Simulation summary

## Ca$_2$NH in P$\bar{3}$m1
PET-OMat-S+D3(BJ) (machine-learned potential) results
unit cell volume: 62.85 Å³
number of atoms in the cell: 4

## InGaS$_2$ in P4/mmm
MACE-MPA-0 (machine-learned potential) results
conventional cell volume: 84.11 Å³
number of atoms in the cell: 4

## SiO$_2$ in Pccn
DFT-PBEsol results
unit-cell volume (24 atoms): 331.2 Å³

## RaAg$_2$S$_2$ in P$\bar{3}$m1
DFT-r2SCAN results
unit cell volume (5 atoms): 126.2 Å³
volume per atom: 25.24 Å³